At the r²SCAN level, tetragonal Ba2IrPd3Sn4 (space group #115) shows a nearest neighbours (Ir–Sn) of 2.68 Å, a nearest neighbours (Pd–Sn) of 2.68 Å and a nearest neighbours (Ba–Pd) of 3.58 Å.

According to r2SCAN+rVV10, Cs2ReBrCl5 (space group I4mm) has a nearest neighbours (Re–Cl) of 2.37 Å, a nearest neighbours (Re–Br) of 2.52 Å and a nearest neighbours (Cs–Cl) of 3.62 Å.

According to r2SCAN+U, rhombohedral MgMn4O8 (space group #166) has a nearest neighbours (Mn–O) of 1.90 Å and a nearest neighbours (Mg–O) of 2.05 Å.

According to r2SCAN+rVV10, trigonal Bi4SiSe7 (space group #164) has a nearest neighbours (Si–Se) of 2.78 Å and a nearest neighbours (Bi–Se) of 2.84 Å.

At the r²SCAN level, trigonal AgRuF6 (space group #163) shows a nearest neighbours (Ru–F) of 1.88 Å and a nearest neighbours (Ag–F) of 2.38 Å.

According to r2SCAN+rVV10, monoclinic RbCeGaSe4 (space group #11) has a nearest neighbours (Ga–Se) of 2.36 Å, a nearest neighbours (Ce–Se) of 2.85 Å and a nearest neighbours (Rb–Se) of 3.31 Å.

According to r²SCAN, TiPd3In (space group C2/c) has a nearest neighbours (Ti–Pd) of 2.68 Å and a nearest neighbours (Pd–In) of 2.73 Å.

According to r²SCAN, trigonal BaSrCaMgSi2O8 (space group #156) has a nearest neighbours (Si–O) of 1.59 Å, a nearest neighbours (Mg–O) of 2.06 Å, a nearest neighbours (Ca–O) of 2.26 Å, a nearest neighbours (Sr–O) of 2.35 Å and a nearest neighbours (Ba–O) of 2.77 Å.

According to r²SCAN, trigonal TiVCP (space group #164) has a nearest neighbours (V–C) of 2.08 Å, a nearest neighbours (Ti–C) of 2.14 Å and a nearest neighbours (V–P) of 2.42 Å.

According to r²SCAN, monoclinic Zr4Co2AsP (space group #6) has a nearest neighbours (Co–P) of 2.34 Å, a nearest neighbours (Co–As) of 2.43 Å and a nearest neighbours (Zr–Co) of 2.65 Å.

According to r²SCAN, orthorhombic La2PdAu (space group #26) has a nearest neighbours (Pd–Au) of 3.03 Å, a nearest neighbours (La–Pd) of 3.04 Å and a nearest neighbours (La–Au) of 3.11 Å.

At the r²SCAN level, trigonal Ca2(CN2)F2 (space group #164) shows a nearest neighbours (C–N) of 1.23 Å and a nearest neighbours (Ca–F) of 2.32 Å.

According to r²SCAN, Pd2CuBi (space group Fm-3m) has a nearest neighbours (Pd–Bi) of 2.80 Å and a nearest neighbours (Pd–Cu) of 2.80 Å.

At the r²SCAN level, tetragonal V4Ir5Al (space group #123) shows a nearest neighbours (Ir–Al) of 2.59 Å and a nearest neighbours (V–Ir) of 2.64 Å.

At the r²SCAN level, orthorhombic Ni6ZnGa5 (space group #65) shows a nearest neighbours (Ni–Ga) of 2.46 Å and a nearest neighbours (Ni–Zn) of 2.51 Å.

At the r²SCAN level, tetragonal Sr2Ni4ZnGe3 (space group #115) shows a nearest neighbours (Ni–Ge) of 2.40 Å, a nearest neighbours (Ni–Zn) of 2.44 Å and a nearest neighbours (Sr–Ni) of 3.20 Å.

According to r2SCAN+rVV10, triclinic SrSbS2F (space group #2) has a nearest neighbours (Sb–S) of 2.38 Å and a nearest neighbours (Sr–F) of 2.49 Å.

At the r²SCAN level, Mg2Ag (space group Fd-3m) shows a nearest neighbours (Mg–Ag) of 2.73 Å.

According to r²SCAN, tetragonal Na2SrTa2O7 (space group #139) has a nearest neighbours (Ta–O) of 1.84 Å, a nearest neighbours (Na–O) of 2.25 Å and a nearest neighbours (Sr–O) of 2.76 Å.

At the r²SCAN level, La4Ge2As (space group I-42d) shows a nearest neighbours (La–As) of 3.06 Å and a nearest neighbours (La–Ge) of 3.06 Å.

According to r²SCAN, MgZr5Co6 (space group Immm) has a nearest neighbours (Zr–Co) of 2.70 Å and a nearest neighbours (Mg–Co) of 2.81 Å.

At the r²SCAN level, orthorhombic K2SrNpF8 (space group #47) shows a nearest neighbours (Np–F) of 2.21 Å, a nearest neighbours (Sr–F) of 2.45 Å and a nearest neighbours (K–F) of 2.58 Å.

At the r2SCAN+rVV10 level, triclinic C12H12N2O5 (space group #2) shows a nearest neighbours (C–H) of 1.08 Å, a nearest neighbours (C–O) of 1.22 Å, a nearest neighbours (O–N) of 1.23 Å, a nearest neighbours (C–C) of 1.38 Å and a nearest neighbours (C–N) of 1.38 Å.

According to r²SCAN, orthorhombic Sc2Zn3In (space group #69) has a nearest neighbours (Zn–Zn) of 2.47 Å, a nearest neighbours (Zn–In) of 2.64 Å, a nearest neighbours (Sc–Zn) of 2.95 Å and a nearest neighbours (Sc–In) of 3.04 Å.

According to r2SCAN+rVV10, Cd2P2Se6 (space group R-3) has a nearest neighbours (P–Se) of 2.19 Å and a nearest neighbours (Cd–Se) of 2.82 Å.

At the r²SCAN level, orthorhombic La4Ni3Ga (space group #25) shows a nearest neighbours (Ni–Ga) of 2.60 Å, a nearest neighbours (Ni–Ni) of 2.69 Å, a nearest neighbours (La–Ni) of 2.88 Å and a nearest neighbours (La–Ga) of 3.07 Å.

According to r²SCAN, tetragonal Y2MgTiN (space group #123) has a nearest neighbours (Ti–N) of 2.03 Å, a nearest neighbours (Y–N) of 2.51 Å and a nearest neighbours (Y–Mg) of 3.23 Å.

At the r²SCAN level, orthorhombic Ni4PtGa (space group #74) shows a nearest neighbours (Ni–Ga) of 2.35 Å, a nearest neighbours (Ni–Ni) of 2.46 Å and a nearest neighbours (Ni–Pt) of 2.54 Å.

According to r²SCAN, La2ScPt3Ge4 (space group P-4m2) has a nearest neighbours (Pt–Ge) of 2.51 Å, a nearest neighbours (Sc–Ge) of 2.70 Å and a nearest neighbours (La–Ge) of 3.29 Å.

According to r²SCAN, monoclinic Ni4RuPt3 (space group #12) has a nearest neighbours (Ni–Pt) of 2.58 Å and a nearest neighbours (Ni–Ru) of 2.60 Å.

According to r²SCAN, orthorhombic Fe3Zn5 (space group #65) has a nearest neighbours (Fe–Fe) of 2.54 Å, a nearest neighbours (Zn–Zn) of 2.58 Å and a nearest neighbours (Fe–Zn) of 2.60 Å.

According to r2SCAN+U, monoclinic Cr(BF4)2 (space group #15) has a nearest neighbours (B–F) of 1.36 Å and a nearest neighbours (Cr–F) of 2.02 Å.